Simulation summary

compound  symmetry  theory  remark  result
MnPdGa2  P4/mmm, no. 123  r2SCAN  -  stiffness coefficient c11 179 GPa; stiffness coefficient c12 61.7 GPa; stiffness coefficient c13 106 GPa; stiffness coefficient c33 155 GPa; stiffness coefficient c44 62.8 GPa; stiffness coefficient c66 53.5 GPa
Pd3Pt3B2  Cmcm, no. 63  r2SCAN  -  Pd 4d partial density of states at the Fermi level per eV per Pd atom 0.42; Pt 5d partial density of states at the Fermi level per eV per Pt atom 0.37; B 2p partial density of states at the Fermi level per eV per B atom 0.17
SrMg2Sb2 (10-11) [P-3m1] with a Nb5Se4 (110) [I4/m] overlayer  -  r2SCAN+rVV10  this method failed a lab check: work of separation  ideal work of separation (W_sep) 0.66 J m⁻²
C9H12N8  P-1  r2SCAN  -  r²SCAN bandgap excluding SOC 3.16 eV